Within HSE, BiPdPtO6 (P-31c) is found to have a calculated band-gap energy of 0.00 eV. Within B3LYP, Ba3SrGe2S8 (Pm) (on the lattice of Ba3SrGe2Se8) is found to have a calculated band-gap energy of 3.79 eV. Within r²SCAN, Ag2Au6BiSb (C2) is found to have a calculated band-gap energy of 0.00 eV. Within HSE, the (010) surface of Mg2CdZnS4 (Cm) (4.0 Å film) is found to have a calculated band-gap energy of 4.19 eV. InGaP2 (Cm) was studied in GW (G0W0 from r²SCAN), where its calculated band-gap energy equals 1.87 eV. As measured, Ga0.5In0.5P (alloy, F-43m) has a band gap of 1.9 eV (298 K, direct, random alloy (disordered Ga/In)). Within vdW-DF-C09, Ti4W (I4/m) is found to have a calculated band-gap energy of 0.00 eV. TlAlPAs (Cm) was studied in GW (G0W0 from r²SCAN), where its calculated band-gap energy equals 0.86 eV. HfPt2Ga (P63/mmc) (-0.75% biaxial strain in the (11-20) plane) was studied in SCAN, where its calculated band-gap energy equals 0.00 eV. La2Y3TaWO12 (C2) was studied in r²SCAN, where its calculated band-gap energy equals 1.56 eV. Rh6B2P (C2/m) was studied in r²SCAN, where its calculated band-gap energy equals 0.00 eV. MgB9N (R-3m) was studied in HSE, where its calculated band-gap energy equals 2.37 eV. Within GGA-PBEsol, CaYAlGe2 (Pnma) is found to have a calculated band-gap energy of 0.00 eV.